Task: estimate the r²SCAN result for ordered LaIr₂As₀.₅P₁.₅ in P4̄m2, no. 115.
Answer: E_hull 62 meV atom⁻¹, atomization energy per atom 5.98 eV atom⁻¹, electronic DOS g(E_F) 0.41 per eV per atom, unrenormalized Sommerfeld coefficient γ_0 4.85 mJ/(mol K²), crystal density 11.6 g/cm³ and formation energy with SOC -1.030 eV atom⁻¹

Q: What does r²SCAN give for Ca₇Cu₃ in P6₃mc, no. 186?
A: The E_hull is 42 meV atom⁻¹, the atomization energy per atom is 2.66 eV atom⁻¹, the electronic DOS g(E_F) is 0.70 per eV per atom, the unrenormalized Sommerfeld coefficient γ_0 is 16.5 mJ/(mol K²) and the crystal density is 2.56 g/cm³.

Q: What does r²SCAN give for AgBiTeO6 in P-31c?
A: The E_hull is 99 meV atom⁻¹, the atomization energy per atom is 3.52 eV atom⁻¹, the electronic DOS g(E_F) is 0.10 per eV per atom, the unrenormalized Sommerfeld coefficient γ_0 is 2.16 mJ/(mol K²), the crystal density is 7.02 g/cm³ and the formation energy with SOC is -0.745 eV atom⁻¹.

Task: estimate the r²SCAN result for Mg₄NiAu₂ in R3̄m, no. 166.
Answer: E_hull 31 meV atom⁻¹, atomization energy per atom 3.04 eV atom⁻¹, electronic DOS g(E_F) 0.35 per eV per atom, unrenormalized Sommerfeld coefficient γ_0 5.74 mJ/(mol K²), crystal density 7.25 g/cm³ and formation energy with SOC -0.441 eV atom⁻¹

Task: estimate the r²SCAN result for Ta₂MnFe₅B₂ in P4/mbm, no. 127.
Answer: E_hull 149 meV atom⁻¹, atomization energy per atom 5.69 eV atom⁻¹, electronic DOS g(E_F) 0.60 per eV per atom, unrenormalized Sommerfeld coefficient γ_0 14.2 mJ/(mol K²), crystal density 10.91 g/cm³ and formation energy with SOC -0.212 eV atom⁻¹

Q: What does r²SCAN give for Y₂Ni₂Zn₃ in C2/m, no. 12?
A: The E_hull is 1 meV atom⁻¹, the atomization energy per atom is 3.57 eV atom⁻¹, the electronic DOS g(E_F) is 0.49 per eV per atom, the unrenormalized Sommerfeld coefficient γ_0 is 8.12 mJ/(mol K²) and the crystal density is 6.81 g/cm³.

Task: estimate the r²SCAN result for Y₂PtGe₃ in Fmmm, no. 69.
Answer: E_hull 4 meV atom⁻¹, atomization energy per atom 5.22 eV atom⁻¹, electronic DOS g(E_F) 0.43 per eV per atom, unrenormalized Sommerfeld coefficient γ_0 6.12 mJ/(mol K²), crystal density 7.90 g/cm³ and formation energy with SOC -0.955 eV atom⁻¹

Q: What does r²SCAN give for La₃Pt₄Al₂ in C2/m, no. 12?
A: The E_hull is 50 meV atom⁻¹, the atomization energy per atom is 5.82 eV atom⁻¹, the electronic DOS g(E_F) is 0.74 per eV per atom, the unrenormalized Sommerfeld coefficient γ_0 is 15.66 mJ/(mol K²), the crystal density is 10.34 g/cm³ and the formation energy with SOC is -1.160 eV atom⁻¹.

Q: What does r²SCAN give for Sr₂Pd₄GeAs₃ in P4̄m2, no. 115?
A: The E_hull is 46 meV atom⁻¹, the atomization energy per atom is 4.05 eV atom⁻¹, the electronic DOS g(E_F) is 0.55 per eV per atom, the unrenormalized Sommerfeld coefficient γ_0 is 13.1 mJ/(mol K²) and the crystal density is 7.51 g/cm³.

Q: What does r²SCAN give for CaAu₂Sn₂ in P4/nmm, no. 129?
A: The E_hull is 38 meV atom⁻¹, the atomization energy per atom is 3.59 eV atom⁻¹, the electronic DOS g(E_F) is 0.33 per eV per atom, the unrenormalized Sommerfeld coefficient γ_0 is 3.85 mJ/(mol K²), the crystal density is 9.20 g/cm³ and the formation energy with SOC is -0.507 eV atom⁻¹.

Task: estimate the r²SCAN result for SrScPt2In in I-4m2.
Answer: E_hull 59 meV atom⁻¹, atomization energy per atom 4.91 eV atom⁻¹, electronic DOS g(E_F) 0.57 per eV per atom, unrenormalized Sommerfeld coefficient γ_0 6.65 mJ/(mol K²), crystal density 9.26 g/cm³ and formation energy with SOC -0.979 eV atom⁻¹

Q: What does r²SCAN give for MnPdCu14 in Amm2?
A: The E_hull is 46 meV atom⁻¹, the atomization energy per atom is 3.89 eV atom⁻¹, the electronic DOS g(E_F) is 0.28 per eV per atom, the unrenormalized Sommerfeld coefficient γ_0 is 10.6 mJ/(mol K²) and the crystal density is 9.15 g/cm³.